* orthorhombic Hg₂MgTe₄Zn (space group Pmm2, orthorhombic): SevenNet-0 (machine-learned potential) cell volume V 274.8 Å³, number of formula units Z 1
* Cs3NaAu2AsP (space group Pm): PET-MAD-S 1.6 (machine-learned potential) cell volume V 297.0 Å³, number of formula units Z 1, volume per atom 37.13 Å³
* tetragonal H₂Ra₂Te (space group I4/mmm, tetragonal): PET-MAD-S 1.6 (machine-learned potential) cell volume V 307.6 Å³, number of atoms in the cell 10
* monoclinic bismuth disulfide (space group C2/m, monoclinic): r2SCAN+rVV10 cell volume V 576.2 Å³, number of formula units Z 8, volume per atom 24.01 Å³